DFT results

## RbLiHgSe2 in #119
DFT (PBEsol) results
remark: doubtful
volume of the unit cell (Z = 2): 261.9 Å³
volume per atom: 26.19 Å³

## TiCr3CuTe8 in #160
HSE06 hybrid DFT results
volume of the unit cell (hexagonal axes, Z = 3): 1033 Å³
volume per atom: 26.48 Å³